Crystal	Symmetry	Case	Theory	Remark	Result	observed
LaGeN2F	Cmcm	-	HSE06	doubtful: it includes the strain energy of another functional's geometry	enthalpy of formation -1.14 eV/atom	-
NbTiCrO6	P-1	-	a learned potential, harmonic, on a structure that the potential relaxed and DFT didn't	-	frequency of the softest zone-centre optic mode with a machine-learning interatomic potential (negative when imaginary) -166 1/cm; ω_max(Γ) (MLIP, no LO-TO splitting) 831 1/cm; lowest phonon frequency at cell-doubling wavevectors from a machine-learning potential (negative if imaginary) -163 1/cm; largest imaginary phonon frequency from a machine-learning potential (given as negative, 0 if none) -166 1/cm; MLIP maximum phonon frequency 866 1/cm	-
AuKSe	Cmcm	-	r2SCAN+rVV10 shifted to the HSE06 gap	-	direct-transition absorption onset at α = 1 × 10⁴ cm⁻¹ 3.27 eV; theoretical absorption edge offset above Eg 0.53 eV; direct-transition absorption onset at α = 10 × 10⁴ cm⁻¹ 3.53 eV; direct optical absorption coefficient α at λ = 589 nm 0.00 per μm; limiting efficiency of a 0.5-micrometre-thick solar cell based on the direct absorption spectrum 2.4 %	-
GaCr2V	Ama2	(011) slab, Cr-terminated, with Cr2Ga beneath and, on the other side, VCrGa-terminated, with V beneath	r2SCAN	-	mean specific surface energy 1.99 J m-2; mean tensile surface stress τ (in-plane average) 1.2 N/m	-
Ni4HfAs2	P4_2/mnm	-	r2SCAN	-	electron–phonon coupling constant λ 0.45; percentage of the electron-phonon coupling constant λ from the three lowest branches 15 %; superconducting critical temperature Tc 0.60 K; anisotropic superconducting transition temperature 0.75 K; McMillan superconducting critical temperature 0.69 K; Tc (Allen-Dynes) 0.71 K	-
Sn2Ba3P4	P2_1/c	Sn-119 Mossbauer data	r2SCAN+rVV10	-	mean IS (vs. CaSnO3 or SnO2) 1.74 mm/s	-
tetragonal WSi2	I4/mmm	-	revTPSS	-	ρ_calc 10.00 g/cm³; total density of states (TDOS) at EF 0.08 per eV per atom	density = 9870 kg/m³ (C11b)
CuRh2Y2	Immm	-	r2SCAN	-	imaginary dielectric function ε2 (interband only) at 0.5 eV 33; imaginary dielectric function ε2 (interband only) at 0.75 eV 42; imaginary dielectric function ε2 (interband only) at 1 eV 30; imaginary dielectric function ε2 (interband only) at 1.25 eV 19; imaginary dielectric function ε2 (interband only) at 1.5 eV 20; imaginary dielectric function ε2 (interband only) at 2 eV 16	-
RuFeCo2S5	Pca2_1	-	r2SCAN+rVV10	-	enthalpy of formation -0.44 eV/atom	-
AlCuSrTe3	P2_1/m	-	r2SCAN+rVV10 shifted to the HSE06 gap	-	theoretical absorption edge offset above Eg 0.08 eV; direct-transition absorption onset at α = 10 × 10⁴ cm⁻¹ 2.43 eV; direct optical absorption coefficient α at λ = 589 nm 4.9 per μm; limiting efficiency of a 0.5-micrometre-thick solar cell based on the direct absorption spectrum 23.0 %	-
Pt2Pd2Rh	C2/m	-	r2SCAN	-	theoretical band gap in the presence of spin-orbit coupling 0.00 eV	-
Cs3SiF7	P4/mbm	holes in the valence band	HSE06+SOC	-	peak thermoelectric power factor per relaxation time at room temperature 38 ×10¹⁰ W/(m K² s); peak thermoelectric power factor per relaxation time at 600 K 50 ×10¹⁰ W/(m K² s); peak thermoelectric power factor per relaxation time at 900 K 53 ×10¹⁰ W/(m K² s)	-